DFT results

AlAs [F-43m], He migration by the interstitial mechanism, zinc-blende, charge 0 by r2SCAN → energy barrier for three-dimensional migration 0.74 eV
calcium ferrite-type CaAl2O4 [Pnma], Ca migration by the vacancy mechanism, charge: 2, path: the easiest by r²SCAN on a learned potential's paths → barrier height for migration 1.14 eV
wolframite-type scandium tantalate, Sc diffusion via vacancies, ion charge: 3, path: the easiest by HSE06 on a learned potential's paths → barrier height for migration 2.38 eV
silicon carbide (SiC), interstitial Pd (Pd_i) diffusion, 4H, q = 0 by RPA+ on r²SCAN's orbitals (remark: this method missed its lab check) → migration barrier in the (0 0 1) plane 0.87 eV
cuprous oxide (Cu2O) [#224], interstitial Pd (Pd_i) diffusion, cuprite, q = 0 by HSE06 → energy barrier for three-dimensional migration 0.27 eV
gallium antimonide (GaSb) [#216], interstitial Fe (Fe_i) diffusion, zinc-blende, q = +1, unpaired electrons: 3 by r2SCAN (remark: The search reached its limit of time before it had tried every likely hop, so a lower path is likelier than usual; The lowest form's or the saddle's largest moves, in the smaller cell and then in HSE06, add up to over 0.8 Å, so HSE06's value is less sure) → energy barrier for three-dimensional migration 0.27 eV
silicon (Si) [#227], interstitial He (He_i) diffusion, diamond-cubic, q = 0 by r2SCAN → energy barrier for three-dimensional migration 0.75 eV
Si2N2O [Cmc21], He migration by the interstitial mechanism, orthorhombic, charge 0 by r2SCAN → migration barrier along [0 0 1] 0.23 eV, upper bound on the migration barrier in the (1 0 0) plane 2.15 eV
Y2O3, Al migration by the vacancy mechanism, bixbyite, on Y's site, paired with a vacancy of Y, charge -3 by RPA+ on r²SCAN's orbitals (remark: this method missed its lab check) → migration barrier in all three dimensions 2.31 eV
titanium (Ti) [#194], Va_Ti-mediated Al_Ti diffusion, hcp by r2SCAN → migration barrier in the (0 0 1) plane 0.97 eV, highest saddle-point energy for solute jumps 0.97 eV, upper bound on the 3D migration barrier 1.16 eV, activation energy for diffusion 3.28 eV, vacancy formation energy 2.34 eV, solute-vacancy binding energy (positive = attractive) 0.03 eV; vs lab value: Ti (β, Im-3m): activation energy of diffusion 213.1 kJ/mol, or 2.209 eV (for Al, 1193 to 1873 K, listed as inter-diffusion)
rhombohedral antimony, Sb diffusion via vacancies, path: the easiest by r²SCAN+rVV10 on a learned potential's paths → barrier height for migration 0.25 eV
gallium oxide (Ga2O3), interstitial Cl (Cl_i) diffusion, β-phase, q = +1 by RPA+ on r²SCAN's orbitals (remark: this method missed its lab check) → migration barrier along [0 1 0] 0.37 eV
Y3Al5O12 [Ia-3d], Cl migration by the interstitial mechanism, garnet, charge -1 by r2SCAN (remark: In r2SCAN a form with the displaced host atom further from the guest, or the host further rearranged, lies up to 0.7 eV below the lowest compact form) → migration barrier along [1 -1 1] 1.09 eV, upper bound on the 3D migration barrier 1.21 eV
MgCdTe2 [#160], interstitial Mg (Mg_i) diffusion, ion charge: 2, path: the easiest by r²SCAN+rVV10 on a learned potential's paths → barrier height for migration 0.74 eV
gallium nitride (GaN), Va_Ga-mediated In_Ga diffusion, wurtzite, q = -3 by r2SCAN (remark: this method missed its lab check) → migration barrier in the (0 0 1) plane 2.13 eV